Ca3PtSr (space group No. 65)
functional: r²SCAN
E_form: -0.49 eV per atom

Ca2InO6Sb (space group No. 146)
functional: HSE
E_form: -2.26 eV per atom

KCmCl4 (space group No. 2)
functional: r2SCAN+rVV10
E_form: -2.53 eV per atom

CS3Y4 (space group No. 65)
functional: r2SCAN+rVV10
E_form: -1.98 eV per atom

alpha-As2BaZn2 (space group No. 62)
functional: GGA-PBE
E_form: -0.69 eV per atom

BaF6Th (space group No. 2)
functional: r²SCAN
E_form: -4.38 eV per atom

CsNaS (space group No. 187)
functional: RPA@r2SCAN
E_form: -1.29 eV per atom

Al2Cu2STe3 (space group No. 5)
functional: r2SCAN+rVV10
E_form: -0.51 eV per atom

SbSc2Te (space group No. 160)
functional: r2SCAN+rVV10
E_form: -1.19 eV per atom

CuGaNiPt (space group No. 216)
functional: r²SCAN
E_form: -0.36 eV per atom

MoTaS4 (space group P-6m2)
functional: rev-vdW-DF2
E_form: -1.10 eV per atom

Zr8Nb (space group I4/mmm)
functional: GGA-PBEsol
E_form: 0.06 eV per atom

Al2MgO6Sn (space group No. 164)
functional: rVV10
E_form: -2.58 eV per atom

BaInNi2Sn (space group No. 129)
functional: r²SCAN
E_form: -0.29 eV per atom

NaO6Se2Tl3 (space group No. 164)
functional: r²SCAN
E_form: -1.06 eV per atom

In2Al4As5Sb (space group P3m1)
functional: r²SCAN
E_form: -0.46 eV per atom